DFT results

1. monoclinic Cu10 In1 Sn1 (C2/m, No. 12): r²SCAN+SOC unit cell volume (Z = 2) 314.0 Å³
2. monoclinic Au1 Co2 In3 Ni4 (Pm, No. 6): r²SCAN cell volume V (Z = 1) 155.7 Å³
3. monoclinic F11 Hf2 Na1 Ni1 (C2/m, No. 12): PBE+U unit cell volume (Z = 2) 428.7 Å³
4. rhombohedral Co1 Ni4 Si10 (R-3m, No. 166): revPBE cell volume (hexagonal axes) 609.8 Å³, number of formula units Z 3
5. hexagonal Ag1 As1 Br2 Sn2 (P-6m2, No. 187): PBEsol volume of the conventional unit cell 157.3 Å³, number of formula units Z 1, volume per atom 26.22 Å³
6. monoclinic Al1 Ga2 Li3 S3 Se3 (Cm, No. 8): MACE-MPA-0 (machine-learned potential) cell volume 428.6 Å³, number of formula units Z 2, volume per atom 17.86 Å³
7. cubic Au7 Pb1 (Fm-3m, No. 225): r²SCAN unit cell volume 600.3 Å³, number of formula units Z 4
8. HgSnS (P21/m): PBEsol volume of the conventional unit cell 156.0 Å³, number of formula units Z 2
9. hexagonal dinickel phosphide (P-62m, No. 189): HSE06+D3 cell volume V (Z = 3) 92.61 Å³
10. tetragonal In32 Nb1 Sn16 Te15 (P-4, No. 81): r²SCAN+rVV10 cell volume V (Z = 1) 2296 Å³
11. tetragonal Cu1 Fe1 Pt2 (P4/mmm, No. 123): EAM (force field) (remark: not the ground state) unit-cell volume 51.34 Å³, number of atoms in the cell 4, volume per atom 12.83 Å³
12. orthorhombic yttrium oxyiodide (Pmmn, No. 59): r²SCAN+rVV10 unit cell volume (6 atoms) 160.2 Å³
13. 3R-WS2 (R3m): r²SCAN+rVV10 unit cell volume (hexagonal axes) 162.5 Å³, number of formula units Z 3
14. monoclinic Ni4 Pt1 Ta2 (C2/m, No. 12): r²SCAN unit cell volume (14 atoms) 183.7 Å³
15. monoclinic Ni1 Y2 Zn1 (P2<sub>1</sub>/m, No. 11): MACE-MPA-0 (machine-learned potential) conventional cell volume 173.8 Å³, number of formula units Z 2, volume per atom 21.73 Å³
16. hexagonal Ca1 Ga6 Ni4 (P-6m2, No. 187): r²SCAN volume of the conventional unit cell 161.3 Å³, number of formula units Z 1